Calculated properties

compound  symmetry  case  method  remark  result
SrTaO2N  Cc  -  r²SCAN  -  Ta 5d orbital occupancy per atom 2.5; centre of gravity of the occupied Ta 5d states with respect to the top of the valence band -4.25 eV; O 2p orbital occupancy per atom 5.1; centre of gravity of the occupied O 2p states with respect to the top of the valence band -3.69 eV; N 2p orbital occupancy per atom 4.3; centre of gravity of the occupied N 2p states with respect to the top of the valence band -2.34 eV
CuAu-ordered CuAlSe2  P-4m2  electrons  r²SCAN + SOC  -  Seebeck coefficient α for a doping density of 1e+18/cm³ at 900 K -462 μV/K; Seebeck coefficient α for a doping density of 1e+19/cm³ at 900 K -270 μV/K; Seebeck coefficient α for a doping density of 1e+20/cm³ at 900 K -127 μV/K
Fm-3m TiN(100) on Fm-3m K2Se(110)  -  -  r²SCAN+rVV10  this method failed a lab check: work of separation  W_sep 0.439 J/m^2
Zr5NiSb3  P63/mcm, #193  (11-20) facet, terminated by Zr over 2 Sb  r²SCAN  -  perpendicular relaxation of the outermost zirconium atoms away from the slab's central plane -0.46 Å
ZnWN2  R3m  -  HSE  -  computed bandgap 0.6 eV
SrCrF6  R-3m, #166  (11-20) facet, thickness t = 7.1 Å  vdW-DF2  -  E_vac − E_CBM 7.4 eV
HfTi in contact with amorphous hafnium silicate  -  -  r²SCAN  a learned potential made the glass; this method failed a lab check: effective work function on HfO₂  Φ_m,eff 4.04 eV
PdCu2Bi  Pmmn, #59  -  r²SCAN+rVV10  -  V/N 16 Å3/atom
AgHg2GaS4  I-42m, #121  -  r²SCAN+rVV10  -  V/N 23 Å3/atom
AgMnAuAsTe4  I-4  -  LAK  -  computed bandgap 0.0 eV
4H-SiC  P63mc, #186  n-type carriers  r²SCAN + SOC  -  Seebeck coefficient α for a doping density of 1e+18/cm³ at 900 K -646 μV/K; Seebeck coefficient α for a doping density of 1e+19/cm³ at 900 K -449 μV/K; Seebeck coefficient α for a doping density of 1e+20/cm³ at 900 K -262 μV/K; Seebeck coefficient α for a doping density of 1e+21/cm³ at 900 K -116 μV/K
SbNS2F6  C2/m, #12  at a pressure of 1 GPa  HSE06+D3  -  V/N 16 Å3/atom
CaYO2(O2)  Cm, #8  -  r²SCAN and HSE06  -  vibrational frequency with the highest IR intensity 407 cm⁻¹; IR intensity of the most intense mode 525 km/mol; total IR intensity 2764 km/mol; maximum polar-mode LO frequency ω_LO 1199 cm⁻¹
Cr3O5  C2/c  -  r²SCAN+U  -  3d-projected local density of states at the Fermi level per eV per chromium atom 0.18; 2p-projected local density of states at the Fermi level per eV per oxygen atom 0.10
RuAgCo2Al4  I4/mmm, #139  -  GGA-PBEsol  -  V/N 13 Å3/atom
amorphous La53Ti33Si14 oxide  -  -  r²SCAN+rVV10  a learned potential made the glass; this method failed its lab check; its conductivities tend to be low  κ_AF(100 K) 0.395 W/(m K); κ_AF(150 K) 0.526 W/(m K); κ_AF(200 K) 0.619 W/(m K); κ_AF(250 K) 0.684 W/(m K); κ_AF(400 K) 0.787 W/(m K); κ_AF(500 K) 0.819 W/(m K)
AgPaV2O8  P-3m1, #164  -  r²SCAN  -  hole effective mass in the ab plane 11 mₑ; effective hole mass along the crystallographic c axis 7.8 mₑ
TlBiP2Se6  P21/c  -  r²SCAN shifted to the HSE06 gap + SOC  -  refractive index at 589 nm in a direction 39° from the a axis 3.74; n (λ = 589 nm, E at 15° to c) 3.83; refractive index along the b axis at 589 nm 4.02
Sn3Ge6Si  R3m, #160  -  DFT-LDA  -  DOS within ~0.2 eV of E_F 0.063 states/eV per atom
fcc palladium (110)/cubic hafnium dodecaboride (110) junction  -  -  r²SCAN+rVV10  -  W_sep 4.39 J/m^2; shortest interatomic distance across the interface 2.03 Å; work function of the film minus that of the substrate -0.105 eV
Sc2Pt2In  Immm, #71  -  r²SCAN  -  DOS(E_F) 0.46 per eV per atom
KNaBeF4  P21/m, #11  -  r²SCAN  -  computed minimum direct band gap 8.18 eV
FeGa  R-3m, #166  at T = 600 K  r²SCAN  metallic, and in good metals electrons carry most of the heat; the lattice part leaves out scattering by electrons, so may be too high  κ_ph 1.5 W/(m K); isotope-pure lattice thermal conductivity (LTC) 1.5 W/(m K); lattice thermal conductivity at a grain size of 100 nm 1.3 W/(m K); phonon thermal diffusivity 0.47 mm²/s; ρc_v 3.07 MJ/(m³ K); heat-capacity-weighted anharmonic linewidth-to-frequency ratio in percent 4.5
CaTiPd2  P4/mmm, #123  -  r²SCAN  -  resistivity–mean free path product along the worst axis 18.3 ×10⁻¹⁶ Ω m²
V3Ru  Cmcm, #63  (001) facet, thickness t = 10.4 Å  WC  -  DOS within ~0.2 eV of E_F 0.977 states/eV per atom
La2RuAg  P2/m, #10  -  r²SCAN  -  V/N 25 Å3/atom
YSbS3  P21/m, #11  p-type carriers  r²SCAN + SOC  The undoped crystal's own electrons and holes change the coefficient by 10 μV/K or more up to 10¹⁸ per cm³ at 900 K, and the second set's often at heavier doping and lower temperature too. Those values hang on the gap, and on giving electrons and holes the same relaxation time. r2SCAN usually makes a gap too narrow. HSE06 gives these bands a gap of 1.36 eV  Seebeck coefficient α for a doping density of 1e+18/cm³ at 600 K 602 μV/K; Seebeck coefficient α for a doping density of 1e+19/cm³ at 600 K 406 μV/K; Seebeck coefficient α for a doping density of 1e+20/cm³ at 600 K 223 μV/K; Seebeck coefficient α for a doping density of 1e+21/cm³ at 600 K 73 μV/K
BaSr3Bi4O12  P1, #1  n-type carriers  r²SCAN + SOC  The undoped crystal's own electrons and holes change the coefficient by 10 μV/K or more up to 10¹⁸ per cm³ at 600 K and up to 10¹⁹ at 900 K, and the second set's often at heavier doping and lower temperature too. Those values hang on the gap, and on giving electrons and holes the same relaxation time. r2SCAN usually makes a gap too narrow. HSE06 gives these bands a gap of 0.96 eV  peak τ-scaled power factor σS²/τ at room temperature under the constraint abs(S) ≥ 100 μV K⁻¹ 2.9 ×10¹⁰ W/(m K² s); peak τ-scaled power factor σS²/τ at 600 K under the constraint abs(S) ≥ 100 μV K⁻¹ 20 ×10¹⁰ W/(m K² s)
L12 Pt3Ag  Pm-3m  dilute Si solute  r²SCAN  it replaces Ag  dissolution enthalpy under solute-saturated conditions 1.16 eV; solute-induced volume change -4.1 Å³ per solute atom
AgTeSe4  P2/c, #13  (010) facet, thickness t = 7.9 Å  GGA-PBEsol  -  surface energy 0.5 J/m^2
InSn4  Cmmm, #65  -  r²SCAN  -  ħω_p 8.60 eV; r.m.s. Fermi speed 12.7 ×10⁵ m/s; ρλ 8.94 ×10⁻¹⁶ Ω m²; minimum plasma frequency 7.90 eV; highest plasma frequency ω_p in any direction 9.11 eV; resistivity × MFP along the best axis 7.97 ×10⁻¹⁶ Ω m²
PtNi3Ge2  P3m1, #156  -  PET-OMat-S (machine-learned potential)  -  ΔH_f -0.3 eV per atom